First-principles data

crystal & space group & functional & result \\
\hline
La$_4$AgTe$_3$ & P2/c, no. 13 & r2SCAN+rVV10 & unit cell volume 529.9 Å³; number of formula units Z 2; volume per atom 33.12 Å³ \\
BiAsSe3 & R3m & BLYP+D3(BJ) & volume of the unit cell (hexagonal axes) 383.8 Å³; number of formula units Z 3 \\
Y4InZn & P4/mmm & DFT-HSE06 & unit cell volume (Z = 1) 168.3 Å³; volume per atom 28.05 Å³ \\
CaYSe$_2$ & Imma, no. 74 & PET-OMat-S (machine-learned potential) & unit cell volume (32 atoms) 797.7 Å³ \\
Ba$_2$Cd & I4/mmm, no. 139 & rev-vdW-DF2 & conventional cell volume 268.2 Å³; number of atoms in the cell 6 \\
Sc$_4$TiIn$_5$ & P4/mmm, no. 123 & PET-OMat-S (machine-learned potential) & cell volume V 218.3 Å³; number of formula units Z 1 \\
Co$_5$RuAl$_6$ & Cmmm, no. 65 & vdW-DF3-opt1 & cell volume V 278.8 Å³; number of formula units Z 2 \\
Cu8FeCo & Cmmm & DFT-r2SCAN & cell volume V 229.6 Å³; number of atoms in the cell 20 \\
YScO$_2$H$_2$ & P-4m2, no. 115 & DFT-PBEsol & cell volume 129.3 Å³; number of formula units Z 2 \\
Sc$_2$WB$_6$ & R-3m, no. 166 & DFT-r2SCAN & conventional cell volume (hexagonal axes) 250.0 Å³; number of formula units Z 3 \\
FeClF$_2$ & I4$_1$/amd, no. 141 & r2SCAN+U & cell volume (Z = 8) 634.6 Å³ \\
Yb2Pt & Fddd & DFT-PBE & unit cell volume (Z = 16) 1205 Å³ \\
ScFe2 & Fd-3m & DFT-PBEsol & unit-cell volume (24 atoms) 320.6 Å³ \\
HfCoSi$_3$ & Cmmm, no. 65 & DFT-r2SCAN & unit cell volume 292.0 Å³; number of atoms in the cell 20; volume per atom 14.60 Å³ \\
YReNSeF$_2$ & P-1, no. 2 & r2SCAN+rVV10 & volume of the unit cell (Z = 8) 702.7 Å³; volume per atom 14.64 Å³ \\
MnCoSe & F-43m, no. 216 & DFT (LDA) & volume of the conventional unit cell (Z = 4) 165.1 Å³ \\
LaPd$_3$Ga$_2$ & P6mm, no. 183 & DFT-r2SCAN & unit cell volume (Z = 1) 110.3 Å³; volume per atom 18.39 Å³ \\
Mg$_2$SSe & P-4m2, no. 115 & DFT (LDA) & unit-cell volume (4 atoms) 93.99 Å³ \\
ZnSnS$_2$ & C2/m, no. 12 & DFT-PBEsol & volume of the conventional unit cell (Z = 4) 317.2 Å³ \\
Co$_2$Ni$_6$Pt & C2/m, no. 12 & DFT-r2SCAN & volume of the conventional unit cell (18 atoms) 201.2 Å³ \\
Zr$_2$IrPtSi$_2$ & Pmn2$_1$, no. 31 & DFT-PBEsol & cell volume V 190.8 Å³; number of formula units Z 2 \\
GaAl$_3$P$_3$As & Pmm2, no. 25 & DFT (LDA) & volume of the conventional unit cell 165.1 Å³; number of atoms in the cell 8 \\
C$_5$H$_3$N$_3$ & P2$_1$2$_1$2$_1$, no. 19 & r2SCAN+rVV10 & unit cell volume (44 atoms) 464.2 Å³ \\
Li47TcO24 & Pm & DFT-r2SCAN & unit cell volume (Z = 1) 568.8 Å³ \\